Simulation summary

Q: What does r2SCAN give for Li$_2$SrThF$_8$ (I-4)?
A: The first-neighbor distance r(Li–F) is 1.89 Å, the first-neighbor distance r(Th–F) is 2.32 Å and the first-neighbor distance r(Sr–F) is 2.47 Å.

Q: What does r2SCAN give for ZrZnAl2 (P4/mmm)?
A: The first-neighbor distance r(Zn–Al) is 2.86 Å and the first-neighbor distance r(Zr–Al) is 2.86 Å.

Q: What does r2SCAN give for ZnH$_2$Se$_2$O$_8$ (P2$_1$/c)?
A: The first-neighbor distance r(H–O) is 1.00 Å, the first-neighbor distance r(Se–O) is 1.62 Å and the first-neighbor distance r(Zn–O) is 2.06 Å.

Task: estimate the r2SCAN result for Sc4Ru3Ir (I4/mmm).
Answer: first-neighbor distance r(Sc–Ru) 2.76 Å and first-neighbor distance r(Sc–Ir) 2.78 Å

Q: What does r2SCAN give for Hf3SnO8 (P2)?
A: The first-neighbor distance r(Hf–O) is 2.02 Å and the first-neighbor distance r(Sn–O) is 2.03 Å.

Task: estimate the r2SCAN result for TiCuGa (Imma).
Answer: closest Cu–Cu contact distance 2.45 Å, first-neighbor distance r(Cu–Ga) 2.46 Å and first-neighbor distance r(Ti–Ga) 2.87 Å

Q: What does r2SCAN give for La$_4$GeSb (P2$_1$/m)?
A: The first-neighbor distance r(La–Ge) is 3.02 Å and the first-neighbor distance r(La–Sb) is 3.26 Å.

Task: estimate the r2SCAN result for TiNbNi (Ima2).
Answer: closest Ni–Ni contact distance 2.43 Å, first-neighbor distance r(Ti–Ni) 2.58 Å and first-neighbor distance r(Nb–Ni) 2.60 Å

Q: What does r2SCAN+U give for FrCo(SO$_4$)$_2$ (P-1)?
A: The first-neighbor distance r(S–O) is 1.46 Å, the first-neighbor distance r(Co–O) is 1.92 Å and the first-neighbor distance r(Fr–O) is 3.15 Å.

Task: estimate the r2SCAN result for NaV5S8 (Cm).
Answer: first-neighbor distance r(V–S) 2.28 Å and first-neighbor distance r(Na–S) 3.06 Å

Task: estimate the r2SCAN+rVV10 result for RbK₂TaSe₄ (I-42m).
Answer: first-neighbor distance r(Ta–Se) 2.41 Å, first-neighbor distance r(K–Se) 3.24 Å and first-neighbor distance r(Rb–Se) 3.38 Å

Q: What does r2SCAN give for BaAu$_2$Al$_3$ (C2/m)?
A: The first-neighbor distance r(Au–Al) is 2.57 Å and the first-neighbor distance r(Ba–Au) is 3.43 Å.

Q: What does r2SCAN give for Ti$_6$CoS$_2$ (P-62m)?
A: The first-neighbor distance r(Ti–Co) is 2.37 Å and the first-neighbor distance r(Ti–S) is 2.55 Å.

Task: estimate the r2SCAN result for Ni$_3$V$_2$S$_8$ (Pbam).
Answer: first-neighbor distance r(Ni–S) 2.17 Å and first-neighbor distance r(V–S) 2.29 Å

Task: estimate the r2SCAN result for BaSrLaNbO6 (P222).
Answer: first-neighbor distance r(Nb–O) 1.99 Å, first-neighbor distance r(La–O) 2.36 Å, first-neighbor distance r(Sr–O) 2.50 Å and first-neighbor distance r(Ba–O) 2.70 Å

Task: estimate the r2SCAN+rVV10 result for Tl$_3$InU$_2$Se$_6$ (C2/m).
Answer: first-neighbor distance r(In–Se) 2.85 Å, first-neighbor distance r(U–Se) 2.89 Å and first-neighbor distance r(Tl–Se) 3.25 Å

Q: What does r2SCAN give for Tl$_2$CrHf$_2$S$_6$ (C2/m)?
A: The first-neighbor distance r(Cr–S) is 2.47 Å, the first-neighbor distance r(Hf–S) is 2.53 Å and the first-neighbor distance r(Tl–S) is 3.18 Å.

Task: estimate the r2SCAN+rVV10 result for La$_5$AgBi$_3$ (P6$_3$/mcm).
Answer: first-neighbor distance r(La–Ag) 3.17 Å, first-neighbor distance r(La–Bi) 3.32 Å and closest La–La contact distance 3.37 Å

Q: What does r2SCAN give for BaMg$_2$IrIn (P4/mmm)?
A: The first-neighbor distance r(Mg–Ir) is 2.56 Å, the first-neighbor distance r(Ir–In) is 2.59 Å and the first-neighbor distance r(Ba–In) is 3.62 Å.

Q: What does r2SCAN+U+rVV10 give for Cu3Mg(OH)6Cl2 (P-3m1)?
A: The first-neighbor distance r(O–H) is 0.97 Å, the first-neighbor distance r(Cu–O) is 1.97 Å, the first-neighbor distance r(Mg–O) is 2.09 Å and the first-neighbor distance r(H–Cl) is 2.27 Å.

Task: estimate the r2SCAN result for Mg2Zn3 (Fdd2).
Answer: closest Zn–Zn contact distance 2.47 Å and first-neighbor distance r(Mg–Zn) 2.78 Å

Task: estimate the r2SCAN result for Fr$_2$PuF$_6$ (P-3m1).
Answer: first-neighbor distance r(Pu–F) 2.16 Å and first-neighbor distance r(Fr–F) 3.14 Å

Task: estimate the r2SCAN result for Pt$_4$CuAu (P4/mmm).
Answer: first-neighbor distance r(Pt–Cu) 2.64 Å, closest Au–Au contact distance 2.77 Å and closest Pt–Pt contact distance 2.77 Å

Task: estimate the r2SCAN result for CaLaPd$_4$Sn$_2$ (P-6m2).
Answer: first-neighbor distance r(Pd–Sn) 2.73 Å, first-neighbor distance r(Ca–Pd) 2.97 Å and first-neighbor distance r(La–Pd) 3.03 Å